Calculations on Sr2Ir3Ge [R-3m] with r2SCAN yield an imaginary part of the dielectric constant due to interband transitions at 3 eV of 8.0 and an imaginary part of the dielectric constant due to interband transitions at 5 eV of 6.1.
Calculations on NiRhZnIn [F-43m] with r2SCAN yield an imaginary part of the dielectric constant due to interband transitions at 0.5 eV of 34, an imaginary part of the dielectric constant due to interband transitions at 0.75 eV of 21, an imaginary part of the dielectric constant due to interband transitions at 1 eV of 17, an imaginary part of the dielectric constant due to interband transitions at 1.25 eV of 16, an imaginary part of the dielectric constant due to interband transitions at 1.5 eV of 18 and an imaginary part of the dielectric constant due to interband transitions at 2 eV of 14.